| compound | symmetry | method | theoretical density [g/cm³] | average nearest-neighbor distance [Å] | lattice constant a [Å] | cell length b [Å] | c lattice constant [Å] | average distance from the Al site to its 4 nearest neighbors [Å] |
|---|---|---|---|---|---|---|---|---|
| SrAg2AlGe | Imm2, No. 44 | r²SCAN | 6.160 | 2.761 | 4.209 | 4.440 | 11.63 | 2.687 |